CaMg(HAsO4)2·2H2O (P-1) was studied in r2SCAN+rVV10, where its n(H 1s) per atom summed over filled states equals 0.3, its centre of gravity of the occupied H 1s states with respect to the top of the valence band equals -6.24 eV, its n(As 4s) per atom summed over filled states equals 0.5, its centre of gravity of the occupied As 4s states with respect to the top of the valence band equals -8.21 eV, its n(As 4p) per atom summed over filled states equals 1.2 and its centre of gravity of the occupied As 4p states with respect to the top of the valence band equals -4.28 eV.

Zn2Au4Ce (I4/mmm) was studied in r2SCAN, where its formation enthalpy equals -0.5 eV per atom.